Within r2SCAN + SOC, Tl2PbHgBr4 (space group C2/m) is found to have a valence spin splitting of 0.00 meV, a valence spin splitting coefficient α of 0.00 eV Å, a conduction spin splitting of 0.00 meV and a conduction spin splitting coefficient α of 0.00 eV Å.